Computed values

[r2SCAN] ZrCuAuAl (No. 187): reflectance at 450 nm = 50 %, reflectance at 550 nm = 50 %, reflectance at 633 nm = 49 %, reflectance at 650 nm = 48 %
[r2SCAN] CaScPt₂ (No. 123): reflectance at 450 nm = 47 %, reflectance at 550 nm = 60 %, reflectance at 633 nm = 70 %, reflectance at 650 nm = 71 %